Computed values

When Zr2Si [P-62m] is calculated with LDA (remark: doubtful: it includes the strain energy of another functional's geometry), the formation energy per atom is -0.76 eV atom⁻¹. In experiments on Zr2Si (CuAl2 type, I4/mcm), the formation enthalpy is -50 kcal/mol (298 K). When a dilute Cu impurity in L12 MnNi₃ [Pm3̄m, no. 221] is calculated with r²SCAN (remark: it replaces Ni), the enthalpy of solution at saturation is 0.14 eV, the volume change is 1.2 Å³ per solute atom and the magnetic moment of the solute atom is 0.1 Bohr magnetons. When orthorhombic La₂Fe₉Al [Cmmm, no. 65] is calculated with r²SCAN, the Vzz at the La nucleus is -7.20 ×10²¹ V/m², the η of the EFG at La is 0.96, the magnitude of the La quadrupole coupling constant is 35.9 MHz, the highest zero-field quadrupole resonance frequency of the La nuclei is 6.92 MHz, the Vzz at the Al nucleus is 2.51 ×10²¹ V/m² and the η of the EFG at Al is 0.75. We ran r²SCAN on smithsonite (zinc(II) carbonate) and found that its wavenumber of the most intense infrared band is 1410 cm^-1, its IIR of the strongest band is 3100 km/mol, its ΣI_IR is 3910 km/mol and its wavenumber of the highest-lying longitudinal polar phonon is 1576 cm^-1. When the (100) yavapaiite-type BaSn(PO₄)₂ surface (top layer O, then O) is calculated with r²SCAN, the E_surf is 0.99 J/m2. We ran r²SCAN on In2Ga6Al [Cmmm] and found that its CIELAB lightness L* is 94, its CIELAB a* is 0.00, its CIE b* is 0.00 and its C* (CIELAB color) is 0.00. We ran PBEsol on Al7As6Sb [R3m] and found that its formation energy per atom is -0.37 eV atom⁻¹. When a random mixed crystal of (Al₀.₂₅Rh₀.₇₅)₂O₃ [R3̄c, no. 167] is calculated with r²SCAN, the formation energy per atom is -1.46 eV atom⁻¹.